First-principles data

Q: What does DFT (r2SCAN) give for CaSn₂Y (Pmc2₁, No. 26)?
A: The interband ε_2 at 3 eV is 15 and the interband ε_2 at 5 eV is 7.8.

Q: What does hybrid DFT (HSE06) give for AgInZr (P6₃/mmc, No. 194)?
A: The second-order elastic constant C33 is 150.4 GPa, the second-order elastic constant C44 is 47.77 GPa, the Poisson's ratio from the Hill-averaged bulk and shear moduli is 0.273, the v_L (polycrystal) is 4.538 km s⁻¹, the transverse wave speed c_T in a polycrystalline solid is 2.538 km s⁻¹ and the elastic-constant Debye temperature T_D is 307.1 K.